## orthorhombic MgSiN₂ (Pna2₁, no. 33)
DD-RSH-CAM results
computed DD-RSH-CAM Eg(min. direct) − Eg(fundamental): 0.47 eV

## rock-salt MgS (Fm-3m)
DD-RSH-CAM results
computed DD-RSH-CAM Eg(min. direct) − Eg(fundamental): 1.02 eV